Task: estimate the revTPSS result for C15 LaRh2 in Fd-3m.
Answer: net moment 0.00 μB per formula unit

Task: estimate the r²SCAN result for Hf2CaBaO6 in #26.
Answer: magnetic moment 0.00 μB/formula unit

Task: estimate the r²SCAN result for Nb2MnN3 in #29.
Answer: net moment 0.00 μB per formula unit

Task: estimate the HSE06 result for CuPt6Co4Fe in #25 (remark: doubtful: the cell isn't fully relaxed; another spin order may be lower).
Answer: total spin moment 14.76 μB per formula unit

Q: What does RPBE give for YMnCo in Imma?
A: The total spin moment is 2.59 μB per formula unit.

Task: estimate the BLYP result for Al4W in #8.
Answer: magnetic moment 0.00 μB per formula unit

Q: What does r²SCAN give for SnAu2Mg3 in #123?
A: The total spin moment is 0.00 μB/formula unit.

Q: What does r2SCAN+rVV10 give for Ca2TeBr2 in P-3m1?
A: The net magnetic moment is 0.00 μB per formula unit.

Task: estimate the r²SCAN result for GaFeMn2N in #12.
Answer: magnetic moment 0.00 μB per formula unit

Task: estimate the MS2 result for Mn2Sb2O5 in #164 (remark: another spin order may be lower).
Answer: magnetic moment per formula unit 9.98 μB

Task: estimate the r2SCAN+rVV10 result for Cs2NpS2Cl2 in I4/mmm.
Answer: magnetic moment per formula unit 0.00 μB

Task: estimate the r²SCAN result for In2BeGeSb4 in #82.
Answer: net magnetic moment 0.00 μB/formula unit

Task: estimate the LDA result for 1T-chromium ditelluride.
Answer: net magnetic moment 2.33 μB/formula unit

Task: estimate the PBEsol result for Fe14CoCd in Cmmm (remark: another spin order may be lower).
Answer: magnetic moment 33.58 μB per formula unit

Task: estimate the r²SCAN result for Sc2PdK3O6 in #12.
Answer: total magnetic moment 0.00 μB per formula unit

Q: What does r2SCANh give for barium digermanate in #14?
A: The net magnetic moment is 0.00 μB/formula unit.

Task: estimate the r²SCAN result for InAu2Er2 in #127 (remark: 4f moments left out).
Answer: net magnetic moment 0.00 μB/formula unit

Task: estimate the HSEsol result for Fe2LaBaO6 in #225 (remark: other calculations of this phase find no net moment).
Answer: net magnetic moment 9.0 μB/formula unit

Task: estimate the HSEsol result for barium hexafluoridoplatinate(IV) in #148.
Answer: total magnetic moment 0.00 μB per formula unit

Task: estimate the r2SCAN+rVV10 result for gallium(III) phosphate in #82.
Answer: total magnetic moment 0.00 μB per formula unit

Q: What does r²SCAN give for cubic antiperovskite manganese copper nitride?
A: The total spin moment per formula unit is 10.69 μB.

Task: estimate the r²SCAN result for Be17V2 in #166.
Answer: net magnetic moment 0.00 μB/formula unit

Task: estimate the PBE+U result for Ga2Zn6Gd3 in #107 (remark: another spin order may be lower).
Answer: total magnetic moment 14.70 μB/formula unit

Task: estimate the PBE result for PdCoFe2 in #225.
Answer: magnetic moment per formula unit 8.01 μB

Q: What does PBEsol give for MnAlPb in P4/nmm (remark: another spin order may be lower)?
A: The magnetic moment is 2.23 μB/formula unit.

Task: estimate the r²SCAN result for Pd5Se4 in #12.
Answer: net moment 0.00 μB/formula unit

Q: What does r2SCAN+U+rVV10 give for NH4FeS2O8 in #146?
A: The total magnetic moment is 0.00 μB/formula unit.

Task: estimate the r²SCAN result for Ga2Be5Cu2Ni3 in #107.
Answer: total magnetic moment 0.11 μB per formula unit

Q: What does r2SCAN+rVV10 give for ZrK2S2F2 in #12?
A: The total magnetic moment is 0.00 μB per formula unit.

Q: What does r²SCAN give for Heusler MnPd2Ge?
A: The total spin moment per formula unit is 4.34 μB.

Q: What does r²SCAN give for Zn6Au4Sr in #187?
A: The net magnetic moment is 0.00 μB/formula unit.

Task: estimate the r2SCAN+rVV10 result for NiMgGe3As4 in #12.
Answer: net moment per formula unit 0.00 μB